Simulation summary

ordered Ga₀.₇₅Al₀.₂₅P in I-42m, #121, (110) surface plane, terminated by GaAlP₂ over Ga₂P₂, from the bulk band edges by DFT-r2SCAN => surface electron affinity χ 3.71 eV
BiMnSnO6 in P42nm, (100) surface, ending in O over 2 O, BiMnSn, 2 O, O, O, 2 O, BiMnSn and 2 O, from the bulk band edges by DFT-HSE06 => surface electron affinity χ 6.12 eV
BeZnSe₂ in P-4m2, #115, (001) surface plane, terminated by a half layer of Zn over Se, from the bulk band edges by DFT-r2SCAN => surface electron affinity χ 2.39 eV
CrCdTlCl₆ in P312, #149, (11-20) surface plane, 9.7 Å film by DFT-r2SCAN => surface electron affinity χ 5.53 eV
WCaO₄ in P2/c, #13, (010) surface plane, 17.3 Å film by DFT-PBEsol => surface electron affinity χ 3.67 eV
MnInAlSe4 in I-4, (001) surface, ending in half a plane of Al over 2 Se, from the bulk band edges by r2SCAN+rVV10 => surface electron affinity χ 5.09 eV
beta-Ni₂P₂O₇, (11-1) surface plane, terminated by a half layer of O over a half layer of O and P, from the bulk band edges by DFT-HSE06 => surface electron affinity χ 5.10 eV
BaFe₂P₂O₈ in P1, #1, (001) surface plane, terminated by a half layer of Ba over O, P and 3 O, from the bulk band edges by DFT-HSE06 => surface electron affinity χ 0.18 eV
Zn₄CdSe₄Te in Imm2, #44, (010) surface plane, 4.1 Å film by DFT-PBEsol => surface electron affinity χ 3.46 eV
Nb₂Sr₃O₈ in R-3m, #166, (01-12) surface plane, terminated by O over SrO, from the bulk band edges by DFT-r2SCAN => surface electron affinity χ 1.21 eV
V₂Ba₃O₇ in I4/mmm, #139, (112) surface plane, terminated by BaO over 2 O, from the bulk band edges by DFT-HSE06 => surface electron affinity χ 2.52 eV
langasite-type HfGa₅La₃O₁₄, (10-10) surface plane, terminated by O over GaO, from the bulk band edges by DFT-r2SCAN => surface electron affinity χ 2.40 eV
TlSe-type InGaSe2 in I4/mcm, (100) surface, 4.0 Å film by DFT (LDA) => surface electron affinity χ 5.23 eV
orthorhombic Sr₂Si, (100) surface plane, terminated by Sr over Sr and 2 Si, from the bulk band edges by DFT-r2SCAN => surface electron affinity χ 1.61 eV
Ca3Si2P4 in P21/c, (100) surface, ending in Ca (out of CaSi) over half a plane of P, Si, 2 Ca, Si (out of CaSi) and P, from the bulk band edges by DFT-r2SCAN => surface electron affinity χ 0.67 eV
Ag₄SiO₄ in P4₂/n, #86, (111) surface plane, terminated by O over Ag, from the bulk band edges by DFT-HSE06 => surface electron affinity χ 4.62 eV